Calculated properties

SnAg3Y3S8 (R-3m, No. 166); r²SCAN; E_hull: 43 meV per atom; cohesive energy: 4.50 eV per atom; crystallographic density D_x: 4.73 g/cc; energy of formation including the spin-orbit interaction: -1.305 eV per atom
Pb2Te3 (C2/c, No. 15); r2SCAN and r2SCAN+rVV10; static k value: 77.4
MgRhIrSi (F-43m); r²SCAN; imaginary dielectric function ε_2 (interband only) at 3 eV: 10; imaginary dielectric function ε_2 (interband only) at 5 eV: 6.4
Ruddlesden–Popper Sn2Ba3O7, aluminum dopant on a tin site, under the most favorable growth conditions for the defect; r2SCAN with HSE06 band edges (remark: further charges may be stable); defect formation energy of the -1 charge state for E_F at the valence band edge: 2.89 eV